First-principles data

Calculations on BiBr2F (Immm, #71) with DFT-HSE06 yield a calculated energy band gap of 3.5 eV.